Simulation summary

## tetragonal GdCo2Si2 (I4/mmm)
r2SCAN results
interband contribution to ε2 at 0.5 eV: 60
interband contribution to ε2 at 0.75 eV: 50
interband contribution to ε2 at 1 eV: 32
interband contribution to ε2 at 1.25 eV: 24
interband contribution to ε2 at 1.5 eV: 17
interband contribution to ε2 at 2 eV: 14

## monoclinic ZnSiO3 pyroxene, interstitial O, at the chemical potential limit most favorable to the defect
r2SCAN with HSE06 band edges results
defect formation energy E^f for a mid-gap Fermi level: 2.83 eV

## orthorhombic SrAuZn (Pnma)
r2SCAN results
interband contribution to ε2 at 3 eV: 6.7
interband contribution to ε2 at 5 eV: 5.6

## cubic BaSrAgSb (F-43m), Ge substituting for Sb, 1 out of 8
PBEsol results
remark: doubtful
energy of substitution: 1.14 eV